First-principles data

Calculations on Ge1 Ru1 Si1 Y2 in C2/m with r²SCAN yield a Drude plasma frequency of 1.95 eV, an RMS Fermi velocity of 2.45 ×10⁵ m/s, a ρλ of 35.5 ×10⁻¹⁶ Ω m², a minimum unscreened plasma frequency of 1.53 eV, a ħω_p (max) of 2.25 eV and an electrical resistivity times electron mean free path (ρ·λ) for transport along the best axis of 26.1 ×10⁻¹⁶ Ω m². With r²SCAN, we obtain for Cu1 Sn1 Ti1 in I4/mmm a density of states at the Fermi level of 0.40 per eV per atom. Calculations on P1 Se3 Te4 Y8 in R3̄m with r²SCAN+rVV10 yield a B0 of 75 GPa. With r²SCAN, we obtain for Se5 Te1 in C2 a powder d_eff of 170 pm/V, a max. d_SHG (all polarizations parallel) of 261 pm/V and a Miller's ratio of 0.102 pm/V. With r²SCAN, we obtain for Al2 Cu1 Zr8 in P4/mmm a Zr 4d partial density of states at the Fermi level per eV per Zr atom of 0.76, a Cu 3d partial density of states at the Fermi level per eV per Cu atom of 0.096 and an Al 3p partial density of states at the Fermi level per eV per Al atom of 0.12. With HSE, we obtain for Ag2 Ge1 Hg1 Se2 Te2 in C2 (remark: doubtful: it includes the strain energy of another functional's geometry) an energy per atom referenced to the Fmm2 atomic arrangement of -9.722 meV atom⁻¹. With GGA-PBEsol, we obtain for Au1 Ce4 In2 Pt3 in Amm2 a lowest zone-center optical phonon frequency (negative if imaginary) of 53.64 cm-1. Calculations on Sc6InP2Se3 in C2/m with r²SCAN yield a bare intraband plasma frequency ħω_p of 2.92 eV, a lowest principal unscreened plasma frequency of 2.45 eV, an energy of the lowest plasmon mode of 17.57 eV, an opaque-surface solar absorptance α_sol of 56 %, a visible light transmittance of a 10 nm film of 46 % and a width of the photon-energy range with hyperbolic dispersion of 0.00 eV. Calculations on Ba2 Ga1 O6 Sb1 in Fm3̄m with HSE yield a calculated band gap Eg of 2.09 eV. Calculations on Bi1 Se1 Te1 in C2/m with r²SCAN+rVV10 (remark: without LO-TO splitting) yield a highest phonon wavenumber at q = 0 (without LO–TO splitting) of 188 cm-1. With r²SCAN+U shifted to the HSE06 gap, we obtain for Cr2P2O7 in C2/m a direct absorption edge (α = 1 μm⁻¹) of 4.34 eV, a calculated absorption onset relative to the band gap of 0.23 eV, a direct absorption edge (α = 10 μm⁻¹) of 7.37 eV, an optical absorption coefficient for vertical transitions at a wavelength of 589 nm of 0.00 per μm and an ideal solar cell efficiency for a 0.5 μm thick absorber with direct absorption only of 0.0 %. Calculations on fcc Xe in Fm3̄m with mTASK yield a CBM effective mass of 0.43 m₀. With r²SCAN, we obtain for La4 Mg1 Zn3 in Pmmm a width of the photon-energy range with hyperbolic dispersion of 0.00 eV and an average interband ε₂ between 800 and 2500 nm of 31. With r²SCAN, we obtain for Ti3Ir in Immm a lightness in the CIE L*a*b* color space of 81, a CIELAB a* of 0.00, a CIE b* of 7 and a CIELAB chroma of 7. With r²SCAN, we obtain for Ga1 Pd8 Sn2 in Immm a density of states at the Fermi level of 0.29 per eV per atom. With r²SCAN, we obtain for C3 Ge3 Ta2 Y4 in C2/c a density of states at the Fermi level of 0.32 per eV per atom.